First-principles data

[r2SCAN meta-GGA] Ga4Zr8CN3 in P-3m1, #164: energy above hull = 75 meV/atom, cohesive energy = 6.09 eV/atom, states at Fermi level = 0.33 per eV per atom, unenhanced Sommerfeld coefficient = 12.3 mJ/(mol K²), density = 6.76 g/cm³
[r2SCAN meta-GGA] La4AmN5 in I4: energy above hull = 35 meV/atom, cohesive energy = 5.64 eV/atom, states at Fermi level = 0.09 per eV per atom, unenhanced Sommerfeld coefficient = 2.2 mJ/(mol K²), density = 7.93 g/cm³, formation energy with spin-orbit coupling = -1.477 eV/atom
[r2SCAN meta-GGA] Ni6ZnAl in P4/mmm: energy above hull = 11 meV/atom, cohesive energy = 4.39 eV/atom, states at Fermi level = 0.57 per eV per atom, unenhanced Sommerfeld coefficient = 10.80 mJ/(mol K²), density = 8.39 g/cm³
[r2SCAN meta-GGA] amorphous Ti0.58Ca0.24La0.12W0.06 (remark: a learned potential made the glass; the alloy has partly unmixed): vibrational entropy at 300 K = 4.57 k_B per atom, zero-point energy = 27.4 meV/atom
[r2SCAN meta-GGA] Rh13Al2 in P-1: energy above hull = 53 meV/atom, cohesive energy = 5.45 eV/atom, states at Fermi level = 1.00 per eV per atom, unenhanced Sommerfeld coefficient = 35.2 mJ/(mol K²), density = 11.24 g/cm³
[r2SCAN meta-GGA] Sc2CoSi2 (scandium cobalt silicide) in C2/m, #12: vibrational entropy (50 K) = 4.5 J/(mol K), vibrational entropy (100 K) = 26.0 J/(mol K), vibrational entropy (200 K) = 78.0 J/(mol K), vibrational entropy (298 K) = 119.0 J/(mol K), vibrational entropy (600 K) = 200.5 J/(mol K), vibrational entropy (1000 K) = 263.0 J/(mol K)
[PBEsol+DMFT] ε-iron carbide (Fe3C): electronic heat capacity coefficient γ = 47.00 mJ/(mol K²); vs measured: Fe3C (Pnma): Sommerfeld coefficient 6.24 mJ/(mol K²)
[r2SCAN meta-GGA] intermetallic Ti5Bi in P-62m, #189: energy above hull = 109 meV/atom, cohesive energy = 4.30 eV/atom, states at Fermi level = 0.98 per eV per atom, unenhanced Sommerfeld coefficient = 13.92 mJ/(mol K²), density = 6.75 g/cm³, formation energy with spin-orbit coupling = 0.005 eV/atom
[r2SCAN meta-GGA] zirconium disilicide (ZrSi2) in Cmcm, #63: heat capacity at constant pressure at 300 K = 66.9 J/(mol K), specific heat at 300 K = 0.453 J/(g K), electrons part of heat capacity = 0.6 J/(mol K); vs measured: heat capacity 64.4 J/(mol K) (298 K)
[r²SCAN+rVV10] RhLa4AsTe2 in P2/m, #10: energy above hull = 64 meV/atom, cohesive energy = 5.40 eV/atom, states at Fermi level = 0.71 per eV per atom, unenhanced Sommerfeld coefficient = 13.44 mJ/(mol K²), density = 6.60 g/cm³, formation energy with spin-orbit coupling = -1.542 eV/atom
[r²SCAN+rVV10] MnTaTe4 (manganese tantalum telluride) in P-3m1, #164: energy above hull = 36 meV/atom, cohesive energy = 4.02 eV/atom, states at Fermi level = 0.47 per eV per atom, unenhanced Sommerfeld coefficient = 6.66 mJ/(mol K²), density = 7.56 g/cm³, formation energy with spin-orbit coupling = -0.383 eV/atom
[r2SCAN meta-GGA] AuCuSbTe in R-3m, #166: energy above hull = 105 meV/atom, cohesive energy = 3.03 eV/atom, states at Fermi level = 0.47 per eV per atom, unenhanced Sommerfeld coefficient = 4.40 mJ/(mol K²), density = 8.89 g/cm³, formation energy with spin-orbit coupling = -0.001 eV/atom
[r2SCAN meta-GGA] InHf4C2S in P-6m2, #187: energy above hull = 0.0 meV/atom, cohesive energy = 6.91 eV/atom, states at Fermi level = 0.18 per eV per atom, unenhanced Sommerfeld coefficient = 3.28 mJ/(mol K²), density = 11.32 g/cm³, formation energy with spin-orbit coupling = -1.159 eV/atom
[PET-OMat, harmonic, at constant volume, on a structure that the potential relaxed and DFT didn't] intermetallic YV5Co3 in Pmm2, #25: harmonic heat capacity at 298 K by a learned potential = 207.0 J/(mol K)
[r2SCAN meta-GGA] Ni3Zn2Ga in P4/mmm: energy above hull = 14 meV/atom, cohesive energy = 3.59 eV/atom, states at Fermi level = 0.44 per eV per atom, unenhanced Sommerfeld coefficient = 6.24 mJ/(mol K²), density = 8.91 g/cm³
[r2SCAN meta-GGA] MgAg9In2 in P4/mmm: energy above hull = 7 meV/atom, cohesive energy = 2.77 eV/atom, states at Fermi level = 0.26 per eV per atom, unenhanced Sommerfeld coefficient = 7.3 mJ/(mol K²), density = 9.39 g/cm³